Simulation summary

Crystal  Symmetry  Theory  Unit cell volume [Å³]  Number of atoms in the cell
Sr3OSe2  #164  DFT (r2SCAN)  154.8  6
ZrC  #194  SCAN  61.46  4